Simulation summary

Within RPBE, Ga1 Mn1 [Pm$\bar{3}$m] (remark: not the ground state) is found to have a unit cell volume of 31.02 Å³ and a number of formula units Z of 1.
K3 O4 Sb1 [P$\bar{1}$] was studied in r²SCAN+rVV10, where its unit cell volume equals 280.3 Å³ and its number of formula units Z equals 2.
Ga1 In1 P1 Sb1 [P$\bar{4}$m2] was studied in PET-MAD-S 1.6 (machine-learned potential), where its unit cell volume equals 217.2 Å³, its number of atoms in the cell equals 8 and its volume per atom equals 27.15 Å³.
Within EAM (force field), Fe3 Pd5 [Pm] is found to have a unit cell volume (8 atoms) of 109.6 Å³.
Within HISS, Sc2SiTe [R3m] is found to have a unit cell volume (hexagonal axes) of 279.1 Å³ and a number of atoms in the cell of 12.
Ca6 Ge1 O2 Si1 [Fm$\bar{3}$m] was studied in r2SCAN meta-GGA, where its unit cell volume equals 836.5 Å³, its number of formula units Z equals 4 and its volume per atom equals 20.91 Å³.
Within DFT (PBEsol), Fe4 V1 W1 [F$\bar{4}$3m] is found to have a unit cell volume of 275.6 Å³ and a number of atoms in the cell of 24.
Na3 Nb1 Se4 [I$\bar{4}$3m] was studied in PET-OMAD-S (machine-learned potential), where its unit cell volume (Z = 2) equals 400.5 Å³ and its volume per atom equals 25.03 Å³.